First-principles data

Sr2HfZrF12 [C222]
functional: GGA-PBEsol
unit cell volume: 434.2 Å³
number of formula units Z: 2

NaInSe2 [R-3m]
functional: r²SCAN
cell volume (hexagonal axes, Z = 3): 288.9 Å³

GaWN3 [Pmn21]
functional: r²SCAN
conventional cell volume: 104.9 Å³
number of atoms in the cell: 10

Fe2CoNiB2 [Fmm2]
functional: MACE-MPA-0 (machine-learned potential)
cell volume (24 atoms): 213.8 Å³

antifluorite K2O [Fm-3m]
functional: GGA-PBEsol
cell volume (12 atoms): 255.7 Å³

Ru4AuGa5 [P4/mmm]
functional: PET-MAD-S 1.6 (machine-learned potential)
conventional cell volume (10 atoms): 140.1 Å³

L21 YPd2Sn
functional: AM05
volume of the unit cell (16 atoms): 299.6 Å³
volume per atom: 18.72 Å³

C14H12O4 [P-1]
functional: r2SCAN+rVV10
unit-cell volume (Z = 2): 540.0 Å³
volume per atom: 9.000 Å³